Calculated properties

Q: What does WC give for stannite-type Cu2HgSiTe4?
A: The unit-cell volume (16 atoms) is 451.3 Å³.